Computed values

Calculations on C on Ga's site next to a vacancy of N in wurtzite GaN in P63mc with DFT-HSE06 (remark: C_Ga–v_N can rearrange into a lower defect) yield an ε(4+/2+) − Ev of 0.48 eV, an Ec − ε(4+/2+) of 2.72 eV, an ε(2+/1+) − Ev of 2.32 eV, an Ec − ε(2+/1+) of 0.88 eV, an ε(1+/0) − Ev of 3.18 eV and an Ec − ε(1+/0) of 0.02 eV.
With DFT-HSE06, we obtain for Yᵢ in perovskite ScYO₃ an ε(1-/2-) − Ev of 5.77 eV and an Ec − ε(1-/2-) of 0.56 eV.
Calculations on Biᵢ in BiPS₄ in Ibca with DD-RSH-CAM (remark: From another starting structure this defect rearranged the whole cell, so a lower form exists, its energies are upper limits, and its levels may be wrong) yield an ε(3+/1+) − Ev of 1.82 eV and an Ec − ε(3+/1+) of 0.71 eV.
Calculations on V_{S} in InAsS₃ in Cmc2₁ (position 4a, x/a = 0, y/b = 0.08, z/c = 0.34) with DFT-HSE06 (remark: further charges may be stable) yield an ε(2+/0) − Ev of 1.14 eV, an Ec − ε(2+/0) of 0.35 eV, an ε(0/2-) − Ev of 1.22 eV and an Ec − ε(0/2-) of 0.27 eV.
With r2SCAN with HSE06 band edges, we obtain for V_{O} in β-NbON (remark: further charges may be stable) an ε(1+/0) − Ev of 2.33 eV.
With DFT-HSE06, we obtain for Tiᵢ in n = 2 Ruddlesden–Popper Ti₂Sr₃O₇ (remark: further charges may be stable) an ε(1+/0) − Ev of 3.46 eV and an Ec − ε(1+/0) of 0.00 eV.
Calculations on V_{Ca} in Sc₂CaO₄ in Cmcm with DFT-HSE06 yield an ε(1+/0) − Ev of 0.97 eV, an Ec − ε(1+/0) of 3.52 eV, an ε(0/2-) − Ev of 1.25 eV and an Ec − ε(0/2-) of 3.23 eV.
With DFT-HSE06, we obtain for V_{Cu} in In₂HgCu₂S₅ in Cm (position 2a, x/a = 0.19, y/b = 0, z/c = 0.19) an ε(0/1-) − Ev of 0.03 eV and an Ec − ε(0/1-) of 0.72 eV.
Calculations on interstitial H in CsTmS2 in R-3m with r2SCAN+rVV10 with HSE06 band edges (remark: 4f levels left out) yield an ε(1+/1-) − Ev of 1.99 eV and an Ec − ε(1+/1-) of 1.01 eV.
With DFT-HSE06, we obtain for Sr on Hf's site in HfO2 in Pca21 (remark: the host may rearrange around Sr_Hf(+1)) an ε(1+/0) − Ev of 0.71 eV and an Ec − ε(1+/0) of 5.37 eV.
With DD-RSH-CAM, we obtain for V_{Te} in Pr₂O₂Te in I4/mmm (remark: further charges may be stable; 4f levels left out) an ε(2+/1+) − Ev of 2.18 eV, an Ec − ε(2+/1+) of 0.49 eV, an ε(1+/0) − Ev of 2.46 eV and an Ec − ε(1+/0) of 0.21 eV.
With DFT-HSE06, we obtain for Cr_{Zn} in ZnBa₂O₃ in C2/c an ε(0/1-) − Ev of 3.76 eV, an Ec − ε(0/1-) of 0.65 eV, an ε(1-/2-) − Ev of 4.12 eV and an Ec − ε(1-/2-) of 0.28 eV.